crystal, space group, case, method, result
YSi₃N₅, P2₁2₁2₁, -, r2SCAN shifted to the HSE06 gap, refractive index at long wavelengths 2.12; electronic permittivity 4.50; refractive index at 589 nm 2.17; birefringence at long wavelengths 0.010; birefringence at 589 nm 0.011; Abbe number 35
Ba2NiSn6, P-3m1, -, r2SCAN, states at Fermi level with spin-orbit coupling 0.37 per eV per atom
CaMgVI₆, P312, under biaxial strain of +1% in the (0001) plane, r2SCAN+D3(BJ), "largest spin moment on one atom 2.796 μB; energy relative to the unstrained cell 1.191 meV/atom; mean in-plane stress, positive in tension 0.522 GPa"
CuAl2-type Cr₂B, -, -, r2SCAN, unscreened plasma energy of free electrons 4.28 eV; least unscreened plasma energy over polarisations 3.57 eV; lowest plasmon 9.04 eV; plasmonic quality −ε1/ε2 at 633 nm 0.10; sunlight absorbed by an opaque piece 39 %; daylight through a 10 nm film 16 %
ThMgIr₄, F4̄3m, -, r2SCAN, reflectance (450 nm) 56 %; reflectance (550 nm) 67 %; reflectance (633 nm) 65 %; reflectance (650 nm) 65 %
Cu3Au2Al2, C2/m, -, r2SCAN, colour CIELAB (L*) 83; colour CIELAB (a*) 0.00; colour CIELAB (b*) 3; colour CIELAB (C*) 3
HfTeS₄, C2/m, -, r2SCAN+rVV10, energy above hull 72 meV/atom; cohesive energy 4.44 eV/atom; density 5.08 g/cm³; formation energy with spin-orbit coupling -0.848 eV/atom
Rb₂AgEuF₆, P1̄, -, r2SCAN, magnetisation 0.37 T